Computed values

crystal & symmetry & case & theory & remark & result \\
\hline
Ag2HgSiTe2Se2 & Fmm2 & no spin & r2SCANh & - & computed direct band gap 0.78 eV; mass per unit volume 6.21 g cm⁻³ \\
spinel MgV2O4 & Fd-3m & - & DFT-r2SCAN & - & computed direct band gap 0.55 eV \\
cesium calcium samarium chloride CsCaSmCl6 & P-31c, No. 163 & - & r2SCAN+rVV10 & 4f levels left out & computed direct band gap 5.92 eV \\
MoSeCl & P-1, No. 2 & - & DFT-HSE06 & - & computed direct band gap 1.50 eV; computed band-gap energy (incl. SOC) 1.44 eV \\